Simulation summary

With r2SCAN+rVV10, we obtain for rhombohedral Ca1 Cl8 Cs3 Rb3 [R-3m] a mean Bader effective charge Q_B of Cs of 0.86 e, a mean Bader effective charge Q_B of Rb of 0.86 e, a mean Bader effective charge Q_B of Ca of 1.60 e and a mean Bader effective charge Q_B of Cl of -0.85 e. With DFT-r2SCAN, we obtain for monoclinic Mn1 Pt3 Zn1 [C2/c] a mean Bader effective charge Q_B of Mn of 1.04 e, a mean Bader effective charge Q_B of Pt of -0.56 e and a mean Bader effective charge Q_B of Zn of 0.64 e. Calculations on RbY(SeO4)2 [P-3] with DFT-r2SCAN yield a mean Bader effective charge Q_B of Rb of 0.91 e, a mean Bader effective charge Q_B of Y of 2.37 e, a mean Bader effective charge Q_B of Se of 3.02 e and a mean Bader effective charge Q_B of O of -1.17 e. With r2SCAN+rVV10, we obtain for monoclinic As1 Br3 Tl1 [C2/m] a mean Bader effective charge Q_B of Tl of 0.68 e, a mean Bader effective charge Q_B of As of 0.69 e and a mean Bader effective charge Q_B of Br of -0.45 e. Calculations on rhombohedral B6 Fe12 Nd1 [R-3m] with DFT-r2SCAN yield a mean Bader effective charge Q_B of Nd of 1.59 e, a mean Bader effective charge Q_B of Fe of 0.26 e and a mean Bader effective charge Q_B of B of -0.79 e. With r2SCAN+U, we obtain for monoclinic Ba3 Fe10 O20 Sn1 [C2/m] a mean Bader effective charge Q_B of Ba of 1.66 e, a mean Bader effective charge Q_B of Fe of 1.83 e, a mean Bader effective charge Q_B of Sn of 2.55 e and a mean Bader effective charge Q_B of O of -1.29 e. Calculations on orthorhombic Au2 Ba1 Zn1 [Pnma] with DFT-r2SCAN yield a mean Bader effective charge Q_B of Ba of 1.31 e, a mean Bader effective charge Q_B of Au of -0.81 e and a mean Bader effective charge Q_B of Zn of 0.31 e. Calculations on orthorhombic Al1 Zn5 Zr6 [Immm] with DFT-r2SCAN yield a mean Bader effective charge Q_B of Zr of 1.04 e, a mean Bader effective charge Q_B of Zn of -1.04 e and a mean Bader effective charge Q_B of Al of -1.05 e. With DFT-r2SCAN, we obtain for In3Al13S21 [Cm] a mean Bader effective charge Q_B of In of 0.75 e, a mean Bader effective charge Q_B of Al of 2.34 e and a mean Bader effective charge Q_B of S of -1.56 e. With DFT-r2SCAN, we obtain for orthorhombic Al12 Cr1 Ni1 [Amm2] a mean Bader effective charge Q_B of Cr of -2.67 e, a mean Bader effective charge Q_B of Ni of -3.72 e and a mean Bader effective charge Q_B of Al of 0.53 e. With DFT-r2SCAN, we obtain for Sr3Pd3Cu [C2/m] a mean Bader effective charge Q_B of Sr of 1.31 e, a mean Bader effective charge Q_B of Pd of -1.20 e and a mean Bader effective charge Q_B of Cu of -0.32 e. Calculations on tetragonal Bi1 Ca4 S1 Sb1 [I4mm] with r2SCAN+rVV10 yield a mean Bader effective charge Q_B of Ca of 1.43 e, a mean Bader effective charge Q_B of Bi of -2.04 e, a mean Bader effective charge Q_B of Sb of -2.09 e and a mean Bader effective charge Q_B of S of -1.58 e. Calculations on orthorhombic Fe5 Ti6 Zn1 [Immm] with DFT-r2SCAN yield a mean Bader effective charge Q_B of Ti of 1.21 e, a mean Bader effective charge Q_B of Fe of -1.26 e and a mean Bader effective charge Q_B of Zn of -0.96 e. Calculations on Rb2AcUTe4 [P2/m] with r2SCAN+rVV10 yield a mean Bader effective charge Q_B of Rb of 0.78 e, a mean Bader effective charge Q_B of Ac of 1.91 e, a mean Bader effective charge Q_B of U of 1.74 e and a mean Bader effective charge Q_B of Te of -1.30 e. With r2SCAN+rVV10, we obtain for monoclinic Ag1 Br6 Rb2 Tl1 [P21/c] a mean Bader effective charge Q_B of Rb of 0.86 e, a mean Bader effective charge Q_B of Tl of 1.09 e, a mean Bader effective charge Q_B of Ag of 0.58 e and a mean Bader effective charge Q_B of Br of -0.56 e. With r2SCAN+U, we obtain for tetragonal Ca1 F4 Mn1 [P4/nbm] a mean Bader effective charge Q_B of Ca of 1.70 e, a mean Bader effective charge Q_B of Mn of 1.65 e and a mean Bader effective charge Q_B of F of -0.84 e. Calculations on monoclinic Fe1 S5 Th2 [C2/c] with DFT-r2SCAN yield a mean Bader effective charge Q_B of Fe of 1.11 e, a mean Bader effective charge Q_B of Th of 2.40 e and a mean Bader effective charge Q_B of S of -1.18 e. With r2SCAN+rVV10, we obtain for C10H14ClN5O4 [P21/m] a mean Bader effective charge Q_B of C of 0.79 e, a mean Bader effective charge Q_B of H of 0.32 e, a mean Bader effective charge Q_B of O of -1.28 e, a mean Bader effective charge Q_B of N of -1.30 e and a mean Bader effective charge Q_B of Cl of -0.78 e. Calculations on tetragonal Au1 Nb5 Pt4 [P4/mmm] with DFT-r2SCAN yield a mean Bader effective charge Q_B of Nb of 1.10 e, a mean Bader effective charge Q_B of Pt of -1.13 e and a mean Bader effective charge Q_B of Au of -0.96 e. With r2SCAN+rVV10, we obtain for rhombohedral Gd1 Na1 Po2 [R-3m] a mean Bader effective charge Q_B of Na of 0.85 e, a mean Bader effective charge Q_B of Gd of 1.70 e and a mean Bader effective charge Q_B of Po of -1.27 e. With DFT-r2SCAN, we obtain for tetragonal Ca1 Nb1 Rh2 [P4/mmm] a mean Bader effective charge Q_B of Ca of 1.29 e, a mean Bader effective charge Q_B of Nb of 1.37 e and a mean Bader effective charge Q_B of Rh of -1.33 e. With DFT-r2SCAN, we obtain for Pd5Ag2Zn [I4/mmm] a mean Bader effective charge Q_B of Pd of -0.15 e, a mean Bader effective charge Q_B of Ag of 0.10 e and a mean Bader effective charge Q_B of Zn of 0.54 e. With DFT-r2SCAN, we obtain for tetragonal Cu1 La1 Si1 [I41md] a mean Bader effective charge Q_B of La of 1.52 e, a mean Bader effective charge Q_B of Cu of -0.55 e and a mean Bader effective charge Q_B of Si of -0.97 e. Calculations on orthorhombic C1 La3 Se2 [Fddd] with r2SCAN+rVV10 yield a mean Bader effective charge Q_B of La of 1.62 e, a mean Bader effective charge Q_B of C of -2.10 e and a mean Bader effective charge Q_B of Se of -1.39 e. With DFT-r2SCAN, we obtain for orthorhombic Hf1 Sb1 Ti1 [Pnma] a mean Bader effective charge Q_B of Hf of 1.11 e, a mean Bader effective charge Q_B of Ti of 0.81 e and a mean Bader effective charge Q_B of Sb of -1.92 e. Calculations on orthorhombic Au2 Sr2 Zn1 [Immm] with DFT-r2SCAN yield a mean Bader effective charge Q_B of Sr of 1.35 e, a mean Bader effective charge Q_B of Au of -1.30 e and a mean Bader effective charge Q_B of Zn of -0.11 e. With DFT-r2SCAN, we obtain for monoclinic Cd2 Na3 O6 Tc1 [C2/m] a mean Bader effective charge Q_B of Na of 0.87 e, a mean Bader effective charge Q_B of Cd of 1.24 e, a mean Bader effective charge Q_B of Tc of 2.31 e and a mean Bader effective charge Q_B of O of -1.23 e. With r2SCAN+U, we obtain for Na4NiRuO6 [C2] a mean Bader effective charge Q_B of Na of 0.86 e, a mean Bader effective charge Q_B of Ni of 1.39 e, a mean Bader effective charge Q_B of Ru of 2.08 e and a mean Bader effective charge Q_B of O of -1.15 e. With DFT-r2SCAN, we obtain for monoclinic Ag2 La3 Si4 [C2/m] a mean Bader effective charge Q_B of La of 1.53 e, a mean Bader effective charge Q_B of Ag of -0.73 e and a mean Bader effective charge Q_B of Si of -0.78 e. Calculations on Sc3Co2Si7 [Cmmm] with DFT-r2SCAN yield a mean Bader effective charge Q_B of Sc of 1.54 e, a mean Bader effective charge Q_B of Co of -1.45 e and a mean Bader effective charge Q_B of Si of -0.24 e. With r2SCAN+rVV10, we obtain for orthorhombic C5H9NO3S [P212121] a mean Bader effective charge Q_B of C of 0.69 e, a mean Bader effective charge Q_B of H of 0.18 e, a mean Bader effective charge Q_B of O of -1.25 e, a mean Bader effective charge Q_B of N of -1.30 e and a mean Bader effective charge Q_B of S of -0.02 e. Calculations on monoclinic vanadium(IV) oxyfluoride [Cc] with r2SCAN+U yield a mean Bader effective charge Q_B of V of 2.28 e, a mean Bader effective charge Q_B of O of -0.86 e and a mean Bader effective charge Q_B of F of -0.71 e.